Computed values

We ran WC on Sn2GeC [P3m1] and found that its unit-cell volume is 86.95 Å³ and its number of formula units Z is 1.

When Sn2NbPbO6 [P4mm] is calculated with DFT-PBEsol, the unit-cell volume (Z = 1) is 144.6 Å³.

We ran DFT-r2SCAN on Y2Sc3Al3N8 [Pmm2] and found that its unit-cell volume (16 atoms) is 179.1 Å³.

When YRh2Al2 [I4/mmm] is calculated with mBEEF, the unit-cell volume (10 atoms) is 176.1 Å³ and the volume per atom is 17.61 Å³.

When CuZn2BSe4 [C2] is calculated with DFT-PBEsol, the unit-cell volume is 308.9 Å³, the number of formula units Z is 2 and the volume per atom is 19.31 Å³.

We ran HSEsol on ZnSe (zinc selenide) and found that its unit-cell volume (8 atoms) is 179.0 Å³ and its volume per atom is 22.37 Å³.

When Ga4SeS3 [P3m1] is calculated with DFT (LDA), the unit-cell volume is 172.4 Å³ and the number of formula units Z is 1.

We ran DFT-r2SCAN on Sc5SnTe5 [C2/m] and found that its unit-cell volume (22 atoms) is 606.1 Å³.